Simulation summary

| Formula | Symmetry | Method | Remark | Result |
|---|---|---|---|---|
| MoSiN4 | R3m | r²SCAN | - | magnetic moment per formula unit 0.00 μB |
| NaCu2O2 | Pnma | r²SCAN+rVV10 | the magnetic order is undecided | total magnetic moment 0.00 μB per formula unit |
| Cr3Ti2S6 | R-3 | r²SCAN | - | total magnetic moment 11.2 μB per formula unit |
| Mn2FeSi | I4/mmm | r²SCAN | - | net magnetic moment per formula unit 1.30 μB |